Calculated properties

- VHfCN (P4/mmm): DFT-PBEsol (remark: doubtful) magnetic moment per formula unit 0.00 μB
- monoclinic Fe₂PtPdNi₈ (No. 6): DFT-PBE (remark: another spin order may be lower) total spin moment 11.39 μB per formula unit